DFT results

Task: estimate the PBE+D3(BJ) result for ScCuF2Cl2 (space group P4mm).
Answer: cell volume V (Z = 1) 99.45 Å³ and volume per atom 16.57 Å³

Task: estimate the r²SCAN+U+rVV10 result for CoCl2 (space group P42/nmc).
Answer: unit-cell volume (6 atoms) 142.3 Å³ and volume per atom 23.71 Å³

Q: What does DFT-PBEsol give for HfNbTi2O8 (space group Cmmm)?
A: The unit cell volume (Z = 2) is 269.5 Å³.

Q: What does r²SCAN+SOC give for PdScSi (space group Pnma)?
A: The volume of the conventional unit cell is 198.4 Å³, the number of atoms in the cell is 12 and the volume per atom is 16.53 Å³.

Task: estimate the DFT-PBEsol result for AgCu4Ir (space group P3m1).
Answer: cell volume 77.41 Å³ and number of formula units Z 1

Q: What does DFT-PBEsol give for GaFe5V4 (space group P4/mmm)?
A: The unit cell volume is 114.1 Å³ and the number of atoms in the cell is 10.

Q: What does MACE-MPA-0 (machine-learned potential) give for SnGa3Pd4 (space group R3)?
A: The unit cell volume (hexagonal axes) is 387.0 Å³ and the number of formula units Z is 3.

Task: estimate the DFT-r2SCAN result for Al3O3N (space group R-3m).
Answer: conventional cell volume (hexagonal axes) 381.4 Å³, number of atoms in the cell 42 and volume per atom 9.080 Å³